Calculated properties

With r²SCAN+rVV10, we obtain for Bi4Pd2Ba3 (C2/m, monoclinic) a R at λ = 450 nm of 46 %, a R at λ = 550 nm of 45 %, a R at λ = 633 nm of 47 % and a R at λ = 650 nm of 47 %.
Calculations on In5ZnSe8 (F-43m, cubic) with r²SCAN+rVV10 yield a R at λ = 450 nm of 30 %, a R at λ = 550 nm of 25 %, a R at λ = 633 nm of 22 % and a R at λ = 650 nm of 21 %.